First-principles data

formula & symmetry & method & result \\
\hline
CdVO$_3$ & Pnma & r²SCAN+U & 44 component of the elastic stiffness tensor in Voigt notation 31.3 GPa; 55 component of the elastic stiffness tensor in Voigt notation 35.2 GPa; 66 component of the elastic stiffness tensor in Voigt notation 42.5 GPa \\
MgCd$_3$Te$_4$ & I-42m & HSE06 & unit-cell parameter a 6.538 Å; length of lattice vector c 13.07 Å; crystallographic density D$_x$ 5.182 g/cm3; mean NN distance 2.815 Å; average distance from Te to its 4 nearest neighbors 2.831 Å \\